DFT results

Experimentally, EuO (Fm-3m) has a C11 of 192 GPa (78 K) and a C12 of 42.5 GPa (78 K). When europium(II) oxide (space group Fm-3m) is calculated with PBE, the isotropic shear modulus is 62.8 GPa, the isotropic Young's modulus is 155 GPa, the isotropic Poisson's ratio is 0.233, the elastic constant C11 is 196 GPa, the elastic constant C12 is 46.6 GPa and the elastic constant C13 is 46.6 GPa.
When the strontium cobalt scandium oxide Sr3CoScO6 (space group R-3c) (at T = 600 K) is calculated with r2SCAN+U, the median speed (heat carriers along the best direction) is 3.0 km/s and the median lifetime (heat carriers along the best direction) is 1.7 ps.
We ran r2SCAN on Sc2Zn3Al (space group Fmmm) and found that its plasma frequency is 4.85 eV, its rms Fermi velocity is 5.48 ×10⁵ m/s, its resistivity times mean free path is 12.1 ×10⁻¹⁶ Ω m², its lowest plasma frequency is 4.10 eV, its highest plasma frequency is 5.98 eV and its resistivity times mean free path along best axis is 8.76 ×10⁻¹⁶ Ω m².
We ran r2SCAN on the yttrium scandium germanide Y2ScGe2 (space group P4/mbm) and found that its density is 5.33 g/cm³.